Calculated properties

At the r2SCAN+rVV10 with HSE06 band edges level, P4/nmm ZrSiS(001) on Fm-3m CaS(100) (remark: this method failed a lab check: a barrier's change between two metals on one substrate) shows an n-SBH of 2.64 eV and a p-SBH of 0.76 eV.
According to r2SCAN+rVV10 with HSE06 band edges, cubic HfW₂ (110) on a monoclinic Cu₂SiSe₃ (010) substrate (remark: this method failed a lab check: a barrier's change between two metals on one substrate) has an n-SBH of 0.49 eV and a p-SBH of 0.92 eV.